Calculated properties

PET-OMat-S+D3(BJ) (machine-learned potential) gives InGaSSe (P3m1, #156) a volume of the conventional unit cell of 201.9 Å³, a number of atoms in the cell of 8 and a volume per atom of 25.24 Å³.
optB88-vdW predicts that AuBiCl4 (C2/m, #12) has a volume of the conventional unit cell (12 atoms) of 347.1 Å³ and a volume per atom of 28.93 Å³.
SevenNet-0 (machine-learned potential) predicts that aluminium antimonide (Pa-3, #205) has a volume of the conventional unit cell (Z = 8) of 440.8 Å³.
DFT (PBEsol) gives BaAg3Sn (Fmm2) a volume of the conventional unit cell of 501.9 Å³ and a number of atoms in the cell of 20.
rev-vdW-DF2 gives CaSn2S3 (I4/mmm, #139) a volume of the conventional unit cell (12 atoms) of 299.5 Å³.
vdW-DF-C09 gives ZnCu2WO4 (P4/mmm, #123) a volume of the conventional unit cell of 80.87 Å³ and a number of atoms in the cell of 8.
SevenNet-0+D3(BJ) (machine-learned potential) gives MgZnGe2O6 (R3) a volume of the conventional unit cell (hexagonal axes) of 300.1 Å³, a number of formula units Z of 3 and a volume per atom of 10.00 Å³.
r2SCAN+rVV10 predicts that Rb2PtTe2 (Immm, #71) has a volume of the conventional unit cell (Z = 2) of 343.3 Å³.
DFT (r2SCAN) predicts that bcc indium metal has a volume of the conventional unit cell of 53.21 Å³ and a number of atoms in the cell of 2.
DFT (PBE) gives Ga2Al2N3P (P3m1, #156) a volume of the conventional unit cell of 105.4 Å³, a number of atoms in the cell of 8 and a volume per atom of 13.17 Å³.
PET-MAD-S 1.6+D3(BJ) (machine-learned potential) gives BTe (R-3m) a volume of the conventional unit cell (hexagonal axes) of 242.3 Å³ and a number of atoms in the cell of 12.
BLYP predicts that K2ZnSn2Se6 (P4/ncc, #130) (remark: it relaxed far from the starting structure) has a volume of the conventional unit cell of 1580 Å³ and a number of formula units Z of 4.
DFT (r2SCAN) predicts that Ca2YPbH4 (P4/mmm, #123) has a volume of the conventional unit cell of 131.4 Å³ and a number of formula units Z of 1.
DFT (r2SCAN) predicts that NbCr6Ge6 (P6/mmm, #191) has a volume of the conventional unit cell (13 atoms) of 176.0 Å³.
r2SCAN+rVV10 predicts that Hg2Ir2O7 (Fd-3m, #227) has a volume of the conventional unit cell of 1053 Å³ and a number of formula units Z of 8.
DFT (PBE) gives cubic niobium-three-tin a volume of the conventional unit cell of 149.8 Å³ and a number of atoms in the cell of 8.
r2SCANh predicts that Y7MnSc4N12 (Cm, #8) has a volume of the conventional unit cell (Z = 2) of 632.6 Å³ and a volume per atom of 13.18 Å³.
DFT (r2SCAN) gives ZnAl2Si2 (Cmcm) a volume of the conventional unit cell (Z = 32) of 2800 Å³ and a volume per atom of 17.50 Å³.
r2SCAN+rVV10 gives Tl5In(PO4)2 (P1, #1) a volume of the conventional unit cell (Z = 1) of 295.2 Å³ and a volume per atom of 18.45 Å³.
r2SCAN+D3(BJ)-ATM gives CaCu4P2 (R-3m, #166) a volume of the conventional unit cell (hexagonal axes) of 304.3 Å³, a number of atoms in the cell of 21 and a volume per atom of 14.49 Å³.
mBEEF gives VRu3 (P6_3/mmc, #194) a volume of the conventional unit cell (8 atoms) of 106.0 Å³.
SevenNet-0+D3(BJ) (machine-learned potential) predicts that KLaHf2O6 (Pmm2, #25) has a volume of the conventional unit cell of 138.6 Å³, a number of atoms in the cell of 10 and a volume per atom of 13.86 Å³.
DFT (PBEsol) predicts that W3NbGeSi7 (Cm, #8) has a volume of the conventional unit cell (24 atoms) of 331.5 Å³ and a volume per atom of 13.81 Å³.
DFT (r2SCAN) gives SrSnV2O8 (P-3m1) a volume of the conventional unit cell (12 atoms) of 184.3 Å³.
SCAN gives Ga4In2PSb5 (P3m1, #156) a volume of the conventional unit cell (12 atoms) of 349.8 Å³.
PET-MAD-S 1.6 (machine-learned potential) gives Mg2PBr (R3m, #160) a volume of the conventional unit cell (hexagonal axes, Z = 3) of 328.2 Å³.
DFT (PBEsol) predicts that Li4TaBiNb2O12 (R3) has a volume of the conventional unit cell (hexagonal axes) of 645.0 Å³, a number of atoms in the cell of 60 and a volume per atom of 10.75 Å³.
DFT (PBEsol) predicts that Sc2MnAgC (P4/mmm, #123) has a volume of the conventional unit cell of 77.17 Å³ and a number of formula units Z of 1.
DFT (r2SCAN) predicts that InGa3P3As (R3m, #160) has a volume of the conventional unit cell (hexagonal axes) of 532.4 Å³, a number of atoms in the cell of 24 and a volume per atom of 22.18 Å³.
r2SCAN+U gives CoV2O6 (C2/c) a volume of the conventional unit cell of 752.8 Å³, a number of formula units Z of 4 and a volume per atom of 20.91 Å³.
r2SCAN+rVV10 gives antiperovskite SrPt3P a volume of the conventional unit cell of 181.9 Å³ and a number of formula units Z of 2.
DFT (r2SCAN) predicts that Y2MgRu (Pnma) has a volume of the conventional unit cell of 408.0 Å³ and a number of atoms in the cell of 16.